First-principles data

r²SCAN gives Zr$_{4}$RhSi (space group I422, No. 97) an E$_{hull}$ of 28 meV per atom, a cohesive energy of the solid of 6.16 eV per atom, a DOS(E$_{F}$) of 0.74 per eV per atom, a Sommerfeld constant without mass enhancement of 10.50 mJ/(mol K²) and a crystallographic density D$_{x}$ of 7.04 g/cm^3. r²SCAN predicts that cuprous oxide (Cu$_{2}$O) (space group I4$_{1}$/amd, No. 141) has an entropy of lattice vibrations at 50 K of 14.4 J/(mol K), an entropy of lattice vibrations at 100 K of 37.5 J/(mol K), an entropy of lattice vibrations at 200 K of 72.0 J/(mol K), an entropy of lattice vibrations at 298 K of 96.3 J/(mol K), an entropy of lattice vibrations at 600 K of 144.0 J/(mol K) and an entropy of lattice vibrations at 1000 K of 181.2 J/(mol K). In experiments on Cu2O (cubic, Pn-3m), the standard entropy is 92.9 J/(mol K) (298 K). PBEsol+DMFT gives PtNi$_{3}$S$_{6}$ (space group R3, No. 146) an electronic specific heat coefficient C$_{el}$/T of 15.50 mJ/(mol K²). PBEsol+DMFT predicts that nickel disilicide (NiSi$_{2}$) (space group Fm$\bar{3}$m, No. 225) (-1% biaxial strain in the (001) plane) has an electronic specific heat coefficient C$_{el}$/T of 2.121 mJ/(mol K²).